{"compound": "AuKS5", "space_group": "No. 72", "system": "(110) facet, top layer 2 S, then half a plane of K and S, from the bulk band edges", "method": "HSE06", "surface electron affinity [eV]": 2.90}
{"compound": "Ga2TeSe4", "space_group": "No. 87", "system": "Se-site vacancy (V(Se)), in the growth regime where the defect forms most readily", "method": "r2SCAN+rVV10 with HSE06 band edges", "formation energy with Fermi level at valence band top (charge +2) [eV]": 1.15, "formation energy with Fermi level at valence band top (charge +1) [eV]": 2.23, "formation energy with Fermi level at valence band top (charge 0) [eV]": 1.94, "formation energy with Fermi level at valence band top (charge -1) [eV]": 2.51, "formation energy with Fermi level at valence band top (charge -2) [eV]": 5.32}
{"compound": "GaBiSr2O6", "space_group": "No. 14", "method": "r2SCAN", "field gradient Vzz (Sr) [×10²¹ V/m²]": -4.61, "field gradient's asymmetry (Sr)": 0.69, "quadrupole coupling size (Sr) [MHz]": 34.0, "highest NQR line (Sr) [MHz]": 5.44, "field gradient Vzz (Bi) [×10²¹ V/m²]": 2.27, "field gradient's asymmetry (Bi)": 0.13}
{"compound": "C14H8Cd3N10S6", "space_group": "No. 2", "method": "HSE06", "computed least direct gap [eV]": 3.70, "computed band gap with spin-orbit coupling [eV]": 3.68}
{"compound": "Ni5Mn", "space_group": "No. 189", "method": "r2SCAN", "bulk modulus [GPa]": 194}
{"compound": "CaRb4Br6", "space_group": "No. 167", "method": "TDDFT on the F centre (PBE0, in an embedded cluster)", "mean energy of the F centre's absorption band by TDDFT [eV]": 2.19, "photon energy of the lowest part of the F centre's band by TDDFT [eV]": 2.09, "splitting of the F centre's band by TDDFT [eV]": 0.20}
{"compound": "MoTa4Ti", "space_group": "No. 12", "system": "-0.75% uniaxial strain parallel to [100]", "method": "GAM", "density of states within about 0.2 eV of the Fermi level [states/eV per atom]": 1.249}
{"compound": "InAlTe3", "space_group": "C2/m", "method": "HSE06+D3(BJ)", "lowest optical phonon at the zone centre (negative if imaginary) [cm⁻¹]": 33.65}
{"compound": "SrCa4O5", "space_group": "C2/m", "system": "(010) surface, ending in SrCa4O5 over SrCa4O5", "method": "r2SCAN", "outer atoms move out from slab middle (Sr) [Å]": 0.07, "outer atoms move out from slab middle (Ca) [Å]": -0.17}
{"compound": "Sb2AsS4Cl", "space_group": "No. 12", "method": "r2SCAN+rVV10", "mean Bader basin volume (Sb) [Å³]": 22.2, "mean Bader basin volume (As) [Å³]": 15.8, "mean Bader basin volume (S) [Å³]": 24.9, "mean Bader basin volume (Cl) [Å³]": 30.5}
{"compound": "SrCa2N2", "space_group": "P-3m1", "system": "(0001) surface", "method": "r2SCAN", "surface energy [J/m2]": 0.47}
{"compound": "In2GaAlAs4", "space_group": "Cm", "system": "on the lattice of In2GaAlSb4", "method": "r2SCAN", "lowest optical phonon at the zone centre (negative if imaginary) [cm⁻¹]": 58.03}